Calculated properties

Compound & Symmetry & Case & Theory & Remark & Result \\
\hline
LiBa₄GaSb₄ & I222, orthorhombic & - & r²SCAN+rVV10 & - & density ρ 5.13 g/cm3; decomposition energy (negative if stable) -1 meV per atom; cohesive energy per atom 3.59 eV per atom \\
Sc3C2 & P-3m1 & - & r²SCAN+rVV10 & - & density ρ 3.32 g/cm3 \\
V₅AlC₂ & Immm, orthorhombic & - & r2SCAN & - & density ρ 5.55 g/cm3; decomposition energy (negative if stable) 90 meV per atom; cohesive energy per atom 5.71 eV per atom; total DOS at the Fermi energy 0.47 per eV per atom \\
MnTeO₃ & Pnma, orthorhombic & - & r²SCAN+U & - & density ρ 5.83 g/cm3; decomposition energy (negative if stable) 38 meV per atom \\
Mg₅Co₂O₈ & Immm, orthorhombic & treated as non-magnetic & r²SCAN+U & - & density ρ 4.38 g/cm3 \\
Y₃Si₂ & P4/mbm, tetragonal & - & r²SCAN+rVV10 & - & density ρ 4.53 g/cm3; decomposition energy (negative if stable) 28 meV per atom; cohesive energy per atom 5.33 eV per atom; total DOS at the Fermi energy 0.50 per eV per atom \\
Mn₃P₄ & Immm, orthorhombic & - & PBEsol & - & density ρ 5.530 g/cm3; average nearest-neighbor distance ⟨dNN⟩ 2.362 Å; a 2.729 Å; unit cell dimension b 3.623 Å; c 17.54 Å; average distance from the P site to the atoms in its nearest-neighbour shell 2.371 Å \\
LaBi₃Ge₃Se₉S₃ & R3c, rhombohedral & - & r2SCAN & - & density ρ 5.87 g/cm3; decomposition energy (negative if stable) 71 meV per atom; cohesive energy per atom 3.44 eV per atom \\
Lu₂SbTe & P4/mmm, tetragonal & - & PBEsol & - & density ρ 9.313 g/cm3; average nearest-neighbor distance ⟨dNN⟩ 2.984 Å; a 4.231 Å; c 5.969 Å; average distance from the Lu site to its 6 nearest neighbors 2.989 Å \\
Y₂PtO₅ & C2/m, monoclinic & - & r2SCAN & - & density ρ 7.23 g/cm3; decomposition energy (negative if stable) 128 meV per atom; cohesive energy per atom 6.14 eV per atom \\
Nb₂Cu₂Ga₃ & Cmcm, orthorhombic & - & r2SCAN & - & density ρ 8.35 g/cm3; cohesive energy per atom 4.40 eV per atom; total DOS at the Fermi energy 0.401 per eV per atom \\
glassy Si₀.₅₇Sr₀.₂₆Mg₀.₁₇O₁.₅₇ & - & - & a learned potential & - & density ρ 3.062 g/cm3; atomic number density ρ0 69.653 atoms/nm³; mean coordination of the cations 4.873 \\
MnThN3 & Pm-3m & - & PBEsol & - & density ρ 10.26 g/cm3; decomposition energy (negative if stable) 170 meV per atom; total DOS at the Fermi energy 0.69 per eV per atom \\
YNiBeB & Cmcm & - & r2SCAN & - & density ρ 5.39 g/cm3; cohesive energy per atom 5.03 eV per atom; total DOS at the Fermi energy 0.48 per eV per atom \\
melt-quenched amorphous Co₀.₆₂B₀.₂₉C₀.₀₉ & - & - & r2SCAN & a learned potential made the glass & density ρ 7.79 g/cm3 \\
MgZr₄InC₂ & P6̄m2, hexagonal & - & r2SCAN & - & density ρ 5.83 g/cm3 \\
Nb₄Al₃C₆ & P6₃/mmc, hexagonal & - & r2SCAN & - & density ρ 5.98 g/cm3; decomposition energy (negative if stable) 58 meV per atom; cohesive energy per atom 6.75 eV per atom; total DOS at the Fermi energy 0.22 per eV per atom \\
US₂O₉ & P1̄, triclinic & - & r²SCAN+rVV10 & - & density ρ 4.49 g/cm3; decomposition energy (negative if stable) -22 meV per atom; cohesive energy per atom 5.15 eV per atom \\
Zr2CuGeSi3 & Cmcm & - & r2SCAN & - & density ρ 5.87 g/cm3; decomposition energy (negative if stable) 24 meV per atom; cohesive energy per atom 5.31 eV per atom; total DOS at the Fermi energy 0.28 per eV per atom \\
La₃Ni₆Zn₅ & Immm, orthorhombic & - & r2SCAN & - & density ρ 7.71 g/cm3; decomposition energy (negative if stable) 36 meV per atom; cohesive energy per atom 3.70 eV per atom; total DOS at the Fermi energy 0.60 per eV per atom \\
Ba2Zn(BO3)2 & R-3m & - & r2SCAN & elastically unstable & density ρ 5.53 g/cm3 \\
Cu₃Cr₂F₁₇ & C2/m, monoclinic & - & r²SCAN+rVV10 & - & density ρ 4.06 g/cm3; decomposition energy (negative if stable) 38 meV per atom; cohesive energy per atom 3.73 eV per atom \\
glassy Te₀.₄₄Ge₀.₂₆Se₀.₂₅As₀.₀₅ & - & - & r²SCAN+rVV10 & a learned potential made the glass & density ρ 4.99 g/cm3 \\
Ti₂FeNiIr₂Al₂ & P4̄m2, tetragonal & - & r2SCAN & - & density ρ 10 g/cm3 \\